Computed values

[PBEsol+DMFT] MoWAl4 (space group Cmmm, No. 65): electronic specific heat coefficient = 13.848 mJ/(mol K²)
[a learned potential, harmonic, on a structure that the potential relaxed and DFT didn't] Zn4Se3O13 (space group F-43c, No. 219): first phononic band gap edge ratio from a machine-learned interatomic potential (upper/lower, 1 when there is no gap) = 1.12, vibrational zero-point energy calculated with a machine learning force field = 73.9 meV atom⁻¹, S_vib (298 K, MLIP) = 456 J/(mol K)
[r2SCAN, harmonic, at constant volume] Zr2GeTe (space group P63/mmc): lattice specific heat at 298 K in the harmonic approximation (r2SCAN) = 94.4 J/(mol K)
[DFT-r2SCAN] copper molybdate (CuMoO4) (space group P-1, No. 2): static bulk modulus B_0 = 57 GPa, isobaric heat capacity at 300 K = 112.8 J/(mol K), specific heat capacity at 300 K = 0.504 J/(g K); vs observed: bulk modulus = 62 GPa (α, powder, third-order Birch-Murnaghan fit, B0' = 5.1, high-pressure XRD)
[PBEsol+DMFT] CoIrAl (space group F-43m, No. 216): electronic specific heat coefficient = 60.96 mJ/(mol K²)
[DFT-r2SCAN] SrGe2B2O8 (space group Pnma): vibrational entropy S_vib at T = 50 K = 13 J/(mol K), vibrational entropy S_vib at T = 100 K = 49 J/(mol K), vibrational entropy S_vib at T = 200 K = 130 J/(mol K), vibrational entropy S_vib at T = 298 K = 200 J/(mol K), vibrational entropy S_vib at T = 600 K = 370 J/(mol K), vibrational entropy S_vib at T = 1000 K = 521 J/(mol K)
[DFT-r2SCAN] Rb2USi4O12 (space group P-1, No. 2): vibrational entropy S_vib at T = 50 K = 57 J/(mol K), vibrational entropy S_vib at T = 100 K = 141 J/(mol K), vibrational entropy S_vib at T = 200 K = 285 J/(mol K), vibrational entropy S_vib at T = 298 K = 401 J/(mol K), vibrational entropy S_vib at T = 600 K = 661 J/(mol K), vibrational entropy S_vib at T = 1000 K = 884 J/(mol K)
[DFT-r2SCAN] Mg5In6 (space group C2/m, No. 12): energy above the hull (EAH) = 55 meV atom⁻¹, cohesive energy E_c = 2.16 eV/atom, total density of states (TDOS) at E_F = 0.40 per eV per atom, Sommerfeld parameter γ from the bare DOS at E_F = 10.2 mJ/(mol K²), density ρ = 5.13 g cm⁻³
[r2SCAN, quasi-harmonic to first order, at constant pressure, with the electrons' part, if any] ScTiN2 (space group R-3m, No. 166): C_p(300 K) from r2SCAN = 76.0 J/(mol K)
[DFT-r2SCAN] Nb5VMo6 (space group Immm, No. 71): energy above the hull (EAH) = 19 meV atom⁻¹, cohesive energy E_c = 6.00 eV/atom, total density of states (TDOS) at E_F = 0.57 per eV per atom, Sommerfeld parameter γ from the bare DOS at E_F = 16.2 mJ/(mol K²), density ρ = 9.27 g cm⁻³
[DFT-r2SCAN] NiAl5 (space group P4/mmm): energy above the hull (EAH) = 65 meV atom⁻¹, cohesive energy E_c = 3.98 eV/atom, total density of states (TDOS) at E_F = 0.32 per eV per atom, Sommerfeld parameter γ from the bare DOS at E_F = 4.56 mJ/(mol K²), density ρ = 3.68 g cm⁻³
[r2SCAN, quasi-harmonic to first order, at constant pressure, with the electrons' part, if any] L12 LaPd3 (space group Pm-3m, No. 221): C_p(300 K) from r2SCAN = 101.2 J/(mol K)
[DFT-r2SCAN] LaRuGe (space group P4/nmm, No. 129): vibrational entropy S_vib at T = 50 K = 13.8 J/(mol K), vibrational entropy S_vib at T = 100 K = 41.1 J/(mol K), vibrational entropy S_vib at T = 200 K = 83.4 J/(mol K), vibrational entropy S_vib at T = 298 K = 111.3 J/(mol K), vibrational entropy S_vib at T = 600 K = 162.3 J/(mol K), vibrational entropy S_vib at T = 1000 K = 200.1 J/(mol K)
[r2SCAN+rVV10] La6SnS5 (space group C2/m, No. 12): energy above the hull (EAH) = 31 meV atom⁻¹, cohesive energy E_c = 5.87 eV/atom, total density of states (TDOS) at E_F = 0.43 per eV per atom, Sommerfeld parameter γ from the bare DOS at E_F = 12.2 mJ/(mol K²), density ρ = 5.71 g cm⁻³, formation energy E_f calculated with spin–orbit coupling (SOC) = -2.182 eV/atom
[r2SCAN+U] MnHfO3 (space group R-3, No. 148): C_V at 50 K = 16.0 J/(mol K), C_V at 100 K = 43.0 J/(mol K), C_V at 200 K = 80.5 J/(mol K), C_V at 298 K = 99.5 J/(mol K), C_V at 600 K = 117.0 J/(mol K), C_V at 1000 K = 122.0 J/(mol K)
[DFT-r2SCAN] La2Cu2Al (space group Immm, No. 71): energy above the hull (EAH) = 9 meV atom⁻¹, cohesive energy E_c = 4.14 eV/atom, total density of states (TDOS) at E_F = 1.00 per eV per atom, Sommerfeld parameter γ from the bare DOS at E_F = 11.80 mJ/(mol K²), density ρ = 6.38 g cm⁻³